r²SCAN gives Ba7 C3 F8 N6 (C2/m) a mass per unit volume of 4.83 g/cc, a signed distance to the hull of all other phases (positive above) of 13 meV/atom and an energy of cohesion of 5.58 eV atom⁻¹.